Calculated properties

Q: What does PET-OMat-S (machine-learned potential) give for TaW2Mo2C5 [P-6m2]?
A: The conventional cell volume is 213.9 Å³, the number of formula units Z is 2 and the volume per atom is 10.69 Å³.

Task: estimate the DFT-HSE06 result for Ba2SiS4 [Ama2].
Answer: conventional cell volume (28 atoms) 803.0 Å³

Q: What does DFT-PBEsol give for Ti2Te3 [R-3]?
A: The conventional cell volume (hexagonal axes) is 715.0 Å³ and the number of formula units Z is 6.

Q: What does PBE+U give for AlAu₃EuGe₆ [R3̄c, #167]?
A: The conventional cell volume (hexagonal axes) is 1354 Å³ and the number of formula units Z is 6.